DFT results

## InGaWO6 in P-31c
SCAN+rVV10 results
remark: doubtful: it includes the strain energy of another functional's geometry
heat of formation: -2.12 eV per atom

## CuGeNi2O6 in R3
r2SCAN+U results
magnetic moment on the copper atom: -0.94 μB

## CoF4Ni in Cmmm
r2SCAN+U results
frequency of the highest phonon mode: 541 1/cm
highest LO phonon frequency at Γ: 540 1/cm
first moment of the normalized phonon density of states: 281 1/cm
Debye temperature θD from the average phonon frequency: 538 K
largest gap in the phonon spectrum: 0 1/cm
zero-point energy: 52.2 meV atom⁻¹

## Ba4FKO14Ti5 in P4/mmm
r2SCAN shifted to the HSE06 gap results
static refractive index n(0): 2.26
clamped-ion dielectric permittivity ε(∞): 5.11
index of refraction at 589 nm: 2.36
long-wavelength refractive-index anisotropy: 0.115
birefringence value (Δn) at λ = 589 nm: 0.142
Abbe value: 16

## interface between V3Ba and amorphous HfO2
r2SCAN with HSE06 band edges results
remark: a learned potential made the glass; doubtful
EF − Ev at the interface: 4.50 eV

## tetradymite-type Bi2SeTe2 in R-3m, conduction electrons
r2SCAN + spin-orbit coupling results
remark: The undoped crystal's own electrons and holes change the coefficient by 10 μV/K or more up to 10¹⁸ per cm³ at 300 K, up to 10¹⁹ at 600 K and up to 10²⁰ at 900 K, and the second set's often at heavier doping and lower temperature too. Those values hang on the gap, and on giving electrons and holes the same relaxation time. r2SCAN usually makes a gap too narrow. HSE06 gives these bands a gap of 0.27 eV
S (900 K, doping 1e+19 cm⁻³): -61 μV/K
S (900 K, doping 1e+20 cm⁻³): -129 μV/K

## CaN2Sn2 in R-3m
vdW-DF2 results
lowest zone-center optical phonon frequency (negative if imaginary): 55.05 1/cm

## CaCd2O3 in Cmmm
MACE-MPA-0 (machine-learned potential) results
remark: without LO-TO splitting
top zone-centre optical mode: 548 1/cm